First-principles data

DFT (r2SCAN) run on Co₂Mn₃Si₃ in P6₃/mcm, No. 193 finished: epitaxial strain on silicon (111) at the optimal symmetry-conserving lattice match = 1.8 %, smallest commensurate supercell area on Si(111) with at most 2% strain = 39 Å², misfit strain ε on Si(111) (optimal simple match with symmetry preserved) = 1.8 %, misfit strain for the best simple lattice match to Si(111) = 1.8 %